Calculated properties

Mn₄Co₈ZnIn₃ (Pm3̄m, cubic), +1% biaxial strain in the (110) plane by GGA-PBEsol => density 9.173 g/cm^3, mean nearest-neighbor separation 2.471 Å, distance from manganese to the closest atom in its first coordination shell 2.476 Å, distance from Mn to its farthest first-shell neighbor 2.938 Å, ε⊥ (normal to the (110) plane) -0.733 %
Sr4AlTaO8 (Cmmm), (101) surface, ending in Sr4AlTaO8 over Sr4AlTaO8 by r²SCAN => height of occupied surface states above the valence-band maximum (VBM) 0.45 eV, empty surface state depth below EC 0.41 eV, mean tensile surface stress (τ11 + τ22)/2 2.0 N/m